Q: What does r2SCAN shifted to the HSE06 gap give for PbSrBr$_{2}$F$_{2}$ (#99)?
A: The long-wavelength refractive index is 1.98, the ε$_{inf}$ is 3.93, the refractive index at 589 nm is 2.04, the double refraction at long wavelengths is 0.086, the birefringence at a wavelength of 589 nm is 0.097 and the V$_{d}$ is 25.

Task: estimate the r2SCAN+rVV10 shifted to the HSE06 gap result for Rb2NpO2Cl4 (C2/m).
Answer: long-wavelength refractive index 1.72, ε$_{inf}$ 2.96, refractive index at 589 nm 1.75, double refraction at long wavelengths 0.031, birefringence at a wavelength of 589 nm 0.050 and V$_{d}$ 33

Task: estimate the r2SCAN+rVV10 shifted to the HSE06 gap result for C$_{6}$H$_{10}$ (#2).
Answer: long-wavelength refractive index 1.66, ε$_{inf}$ 2.75, refractive index at 589 nm 1.68, double refraction at long wavelengths 0.170, birefringence at a wavelength of 589 nm 0.189 and V$_{d}$ 46

Q: What does r2SCAN+rVV10 shifted to the HSE06 gap give for CdAg$_{2}$SBr$_{2}$ (#36)?
A: The long-wavelength refractive index is 2.21, the ε$_{inf}$ is 4.90, the refractive index at 589 nm is 2.35, the double refraction at long wavelengths is 0.106, the birefringence at a wavelength of 589 nm is 0.142 and the E$_{onset}$ (direct absorption, α = 1/μm) is 2.48 eV.